Calculated properties

According to r2SCAN+U, Cs4Ag3NpBr12 in Im-3m has a density of states at the Fermi level of 0.18 per eV per atom.
According to DFT-HSE06, Cr2Cu5Ni in I4/mmm has a magnetic moment of 1.2 μ_B/atom.
Experimentally, CuTe2I (P21/c) has an optical gap of 1.2 eV (single crystal, 298 K, spectral reflectance). According to DFT-HSE06, CuTe2I in P2_1/c has a calculated minimum direct energy gap of 1.59 eV, a calculated band gap with SOC of 1.38 eV and a calculated minimum direct band gap with spin-orbit coupling of 1.48 eV.
At the r2SCAN+U level, ZnCoO2 in P3m1 shows a G-modulus of 38 GPa and a tensile modulus of 104 GPa.